DFT results

At the LDA level, SrPbSn2Se6 (P4/mmm) shows a cell volume of 286.5 Å³, a number of atoms in the cell of 10 and a volume per atom of 28.65 Å³.
According to r²SCAN+rVV10, PbS2Sn (P-1) has a conventional cell volume (Z = 4) of 401.3 Å³.
At the r²SCAN level, AgSc2CSn (P4/mmm) shows a cell volume (5 atoms) of 90.35 Å³ and a volume per atom of 18.07 Å³.
According to PBEsol, AlVTa2O8 (I-4) has a unit cell volume (24 atoms) of 234.6 Å³.
According to MACE-MPA-0 (machine-learned potential), GaI3O9 (P63) has a cell volume of 399.9 Å³, a number of atoms in the cell of 26 and a volume per atom of 15.38 Å³.
At the PBEsol level, CNb2Sn MAX phase shows a unit cell volume of 123.8 Å³ and a number of atoms in the cell of 8.
According to PET-MAD-S 1.6 (machine-learned potential), Mg5S4Te (R-3m) has a unit cell volume (hexagonal axes) of 576.4 Å³ and a number of formula units Z of 3.
According to HSE12, As5SbY3Zr3 (Cm) has a cell volume V (Z = 2) of 545.2 Å³.
According to MACE-MPA-0 (machine-learned potential), AsNbPTa (Imm2) has a unit-cell volume of 132.1 Å³, a number of formula units Z of 2 and a volume per atom of 16.51 Å³.
According to r²SCAN, AsAu2Ba2BiP2Pt2 (P4mm) has a unit cell volume of 223.4 Å³ and a number of formula units Z of 1.
At the MACE-MPA-0 (machine-learned potential) level, Cs2Ge2Se5 (P21/c) shows a cell volume V of 2869 Å³ and a number of formula units Z of 8.
According to PET-OMat-S (machine-learned potential), Si4TiV (Amm2) has a volume of the conventional unit cell of 164.8 Å³ and a number of atoms in the cell of 12.